With DFT-r2SCAN, we obtain for SnSiS4 (I-4, tetragonal) a volume of the unit cell of 306.2 Å³, a number of formula units Z of 2 and a volume per atom of 25.52 Å³.
Calculations on UBN (Cmcm, orthorhombic) with DFT-PBEsol yield a volume of the unit cell (12 atoms) of 133.5 Å³.
Calculations on Fe6Si2B (P-62m, hexagonal) with DFT-r2SCAN yield a unit cell volume of 96.21 Å³ and a number of formula units Z of 1.
Calculations on LaTi2Zn4 (I4/mmm, tetragonal) with PET-OMat-S (machine-learned potential) yield a unit-cell volume of 256.4 Å³ and a number of formula units Z of 2.
With DFT-PBEsol, we obtain for Fe3CoPtNi (P4mm, tetragonal) a unit cell volume (6 atoms) of 71.27 Å³ and a volume per atom of 11.88 Å³.
Calculations on In(TeO3)F (P2_1/c, monoclinic) with r²SCAN+rVV10 yield a unit cell volume of 343.0 Å³ and a number of formula units Z of 4.
Calculations on Li2CaCeF8 (I-4, tetragonal) with DFT-r2SCAN yield a volume of the conventional unit cell of 294.7 Å³, a number of formula units Z of 2 and a volume per atom of 12.28 Å³.
With DFT-r2SCAN, we obtain for Sc2Ir2B (P2/m, monoclinic) a conventional cell volume of 1169 Å³, a number of formula units Z of 16 and a volume per atom of 14.61 Å³.
Calculations on NiGaO(AsO4) (C2/c, monoclinic) with DFT-r2SCAN yield a volume of the unit cell (Z = 4) of 363.5 Å³.
Calculations on HfRuGe2 (Pbam, orthorhombic) with DFT-PBEsol yield a unit cell volume of 760.8 Å³, a number of formula units Z of 12 and a volume per atom of 15.85 Å³.
With DFT-r2SCAN, we obtain for Ba3InAsP2 (Cmce) a unit cell volume of 1868 Å³ and a number of atoms in the cell of 56.
Calculations on FeRhNi2 (P3m1, trigonal) with MACE-MPA-0 (machine-learned potential) yield a volume of the conventional unit cell of 49.40 Å³, a number of atoms in the cell of 4 and a volume per atom of 12.35 Å³.